Calculated properties

BeMn3S4 (Cm) was studied in hybrid DFT (HSE06), where its unit cell volume (16 atoms) equals 321.5 Å³.

Within PET-MAD-S 1.6 (machine-learned potential), CdZn5Se3Te3 (No. 157) is found to have a unit cell volume (Z = 1) of 318.9 Å³.

C11H20N2O3 (P1) was studied in PET-OMAD-S+D3(BJ) (machine-learned potential), where its conventional cell volume equals 288.6 Å³ and its number of atoms in the cell equals 36.

TaBaRbS4 (No. 62) was studied in r²SCAN+rVV10, where its unit cell volume (28 atoms) equals 816.8 Å³.

Within DFT-PBE, orthorhombic ruthenium ditelluride is found to have a volume of the conventional unit cell of 139.4 Å³, a number of atoms in the cell of 6 and a volume per atom of 23.24 Å³.

Within DFT (r2SCAN), CsPdF6 (R-3) is found to have a unit-cell volume (hexagonal axes, Z = 3) of 407.3 Å³.

HgPb2H6 (No. 139) was studied in rev-vdW-DF2, where its conventional cell volume equals 232.9 Å³, its number of atoms in the cell equals 18 and its volume per atom equals 12.94 Å³.

Within r²SCAN+U, Cu2F3 (No. 2) is found to have a unit-cell volume (10 atoms) of 125.5 Å³ and a volume per atom of 12.55 Å³.

InGaPAs (R3m) was studied in PET-OMat-S (machine-learned potential), where its unit-cell volume (hexagonal axes) equals 302.4 Å³ and its number of formula units Z equals 3.

Sc2MgO4 (No. 227) was studied in r²SCAN+rVV10, where its unit-cell volume (56 atoms) equals 664.7 Å³.

HfRb2ClBr5 (No. 107) was studied in DFT (r2SCAN), where its volume of the conventional unit cell equals 607.2 Å³ and its number of formula units Z equals 2.

Within PET-OMAD-S (machine-learned potential), WC-type zirconium monotelluride is found to have a cell volume V (Z = 1) of 46.80 Å³.

HfY2P3 (No. 139) was studied in PET-OMat-S (machine-learned potential), where its volume of the conventional unit cell equals 250.7 Å³ and its number of formula units Z equals 2.

GaAgPr (No. 44) was studied in DFT (r2SCAN), where its unit cell volume (Z = 4) equals 274.3 Å³.

ZnCuAgSiSe4 (No. 82) was studied in DFT-PBEsol, where its unit cell volume (16 atoms) equals 353.5 Å³.

Within SevenNet-0 (machine-learned potential), HgMg5O6 (No. 12) is found to have a unit cell volume of 255.0 Å³ and a number of formula units Z of 2.

LiCuInAlSe4 (I-4) was studied in DFT (r2SCAN), where its cell volume V equals 379.4 Å³ and its number of atoms in the cell equals 16.

Ag2Fe3TeO8 (No. 2) was studied in PBE+U, where its unit cell volume (14 atoms) equals 182.8 Å³.

Within DFT (r2SCAN), CrTiAs2 (No. 164) is found to have a unit cell volume (Z = 1) of 68.20 Å³.

MgTaNbO6 (P21212) was studied in DFT (r2SCAN), where its unit cell volume (36 atoms) equals 408.6 Å³ and its volume per atom equals 11.35 Å³.

Within PET-MAD-S 1.6 (machine-learned potential), CrZrO5 (No. 6) is found to have a volume of the conventional unit cell (7 atoms) of 85.44 Å³.

Nd5GaBi3 (P63/mcm) was studied in r²SCAN+rVV10, where its unit cell volume (18 atoms) equals 526.3 Å³ and its volume per atom equals 29.24 Å³.

Nb3Ni3SnGeSi2 (Pm) was studied in rev-vdW-DF2, where its unit cell volume equals 157.5 Å³ and its number of atoms in the cell equals 10.

Within hybrid DFT (HSE06), Bi2MgO4 (No. 12) is found to have a unit cell volume (Z = 2) of 212.0 Å³ and a volume per atom of 15.14 Å³.

SnZn5Ca6 (No. 71) was studied in hybrid DFT (HSE06), where its volume of the unit cell (24 atoms) equals 624.5 Å³ and its volume per atom equals 26.02 Å³.

Within DFT (r2SCAN), GaZn2AgSe4 (No. 6) is found to have a unit cell volume of 191.7 Å³, a number of formula units Z of 1 and a volume per atom of 23.96 Å³.

SnHf3Se5Te3 (No. 156) was studied in rVV10, where its volume of the conventional unit cell (12 atoms) equals 339.6 Å³.

Within MACE-MPA-0 (machine-learned potential), Cu12PtCo (No. 148) (remark: not the ground state) is found to have a cell volume (hexagonal axes, 42 atoms) of 515.6 Å³.

Within PBE+D3(BJ), Ta2Se3S2 (C2/m) is found to have a unit cell volume (14 atoms) of 304.1 Å³.

Within r²SCAN+rVV10, HfAg2Tl2Te4 (No. 132) is found to have a unit cell volume (Z = 2) of 582.3 Å³ and a volume per atom of 32.35 Å³.

Cu2ZnO3 (No. 65) was studied in MACE-MPA-0 (machine-learned potential), where its conventional cell volume (12 atoms) equals 128.3 Å³.

Within r²SCAN+rVV10, PuCl2 (No. 164) is found to have a cell volume of 78.87 Å³ and a number of formula units Z of 1.